First-principles data

When In0.125Al0.875As0.5625Sb0.4375/In0.3125Al0.6875As0.5625Sb0.4375 on InP(001) is calculated with HSE06 + spin-orbit coupling, the electron barrier from the first layer into the second is 0.012 eV, the hole barrier from the first layer into the second is -0.185 eV, the calculated first layer's gap is 1.556 eV and the calculated second layer's gap is 1.384 eV.
When the (001) face of baryte (barium sulfate) (film thickness 10.7 Å) is calculated with r²SCAN+D3(BJ), the surface ionization energy is 6.94 eV.